{"compound": "aluminum oxybromide (AlOBr)", "space_group": "Pmmn", "method": "r2SCAN+rVV10", "magnetic moment [μB per formula unit]": 0.00}
{"compound": "HfTi6Sn4", "space_group": "R-3m", "method": "r2SCAN", "magnetic moment [μB/formula unit]": 0.00}
{"compound": "Mo₃NiB₃", "space_group": "Cmcm", "method": "r2SCAN", "magnetic moment [μB/formula unit]": 0.00}
{"compound": "Hf₂Ga₃", "space_group": "Fdd2", "method": "r2SCAN", "net moment per formula unit [μB]": 0.00}
{"compound": "briartite (Cu₂FeGeS₄)", "method": "PBE", "net magnetic moment [μB per formula unit]": 0.00}
{"compound": "Sr3In2(AsO4)4", "space_group": "P21/c", "method": "HSE06", "magnetic moment [μB/formula unit]": 0.00}
{"compound": "CaVSe3", "space_group": "Pnma", "method": "r2SCAN", "remark": "another spin order may be lower", "magnetic moment per formula unit [μB]": 1.02}
{"compound": "BiTiSe₂", "space_group": "P2/c", "method": "r2SCAN", "magnetic moment per formula unit [μB]": 0.00}
{"compound": "C₄H₄O₂N₄", "space_group": "Fmmm", "method": "HSE06+D3", "net magnetic moment [μB/formula unit]": 0.00}
{"compound": "KTiPtAuSb₂", "space_group": "R3m", "method": "r2SCAN", "magnetic moment [μB/formula unit]": 0.00}
{"compound": "K2PtNpO6", "space_group": "I4/mmm", "method": "r2SCAN", "total magnetic moment per formula unit [μB]": 1.0}
{"compound": "Lu₈Te", "space_group": "P6̄2m", "method": "r2SCAN", "magnetic moment [μB/formula unit]": 0.00}
{"compound": "Ca₃LaHfTa₃O₁₄", "space_group": "R3̄m", "method": "HSE06", "magnetic moment [μB/formula unit]": 0.00}
{"compound": "Ni₃Fe", "space_group": "R3̄m", "method": "HSE06", "net moment per formula unit [μB]": 5.42}
{"compound": "Rb₂NaMoF₆", "space_group": "Fm3̄m", "method": "r2SCAN+U", "remark": "the magnetic order is undecided", "total spin moment per formula unit [μB]": 3.0}
{"compound": "Ni₄Be₃Si₃", "space_group": "P3m1", "method": "r2SCAN", "net magnetic moment [μB/formula unit]": 0.00}
{"compound": "LiCu₂Mn₆Te₉", "space_group": "Cm", "method": "PBEsol", "total spin moment [μB/formula unit]": 0.00}
{"compound": "HfIrCoIn", "space_group": "Imm2", "method": "rev-vdW-DF2", "remark": "another spin order may be lower", "total spin moment per formula unit [μB]": 1.03}
{"compound": "MgFe₁₁O₁₆", "space_group": "Pmm2", "method": "r2SCAN", "remark": "another spin order may be lower", "net moment [μB/formula unit]": 4.31}
{"compound": "Zr₂GeSiTe₂", "space_group": "P4̄m2", "method": "r2SCAN+rVV10", "net moment [μB/formula unit]": 0.00}
{"compound": "Sr4CrMoO8", "space_group": "Cmmm", "method": "rSCAN", "remark": "another spin order may be lower", "net moment [μB/formula unit]": 3.58}
{"compound": "La₂PtSi₂", "space_group": "Cm", "method": "r2SCAN", "magnetic moment [μB per formula unit]": 0.00}
{"compound": "KUCuTe₃", "space_group": "Cmcm", "method": "PBEsol+SOC", "remark": "other calculations of this phase find no net moment", "magnetic moment per formula unit [μB]": 1.65}
{"compound": "Cs₃BaF₅", "space_group": "Amm2", "method": "r2SCAN", "total magnetization per formula unit [μ_B]": 0.00}